First-principles data

At the GAM level, HfTiNi2Si2 (R3m, no. 160) shows a cell volume V (hexagonal axes) of 266.6 Å³, a number of formula units Z of 3 and a volume per atom of 14.81 Å³.